Simulation summary

When LaRhCuGa$_{2}$ (I$\bar{4}$m2) is calculated with r2SCAN, the reflectance at a wavelength of 450 nm is 44 %, the reflectance at a wavelength of 550 nm is 50 %, the reflectance at a wavelength of 633 nm is 57 % and the reflectance at a wavelength of 650 nm is 57 %.
We ran r2SCAN on Sc$_{3}$MgIr$_{4}$ (R$\bar{3}$m) and found that its reflectance at a wavelength of 450 nm is 36 %, its reflectance at a wavelength of 550 nm is 55 %, its reflectance at a wavelength of 633 nm is 62 % and its reflectance at a wavelength of 650 nm is 63 %.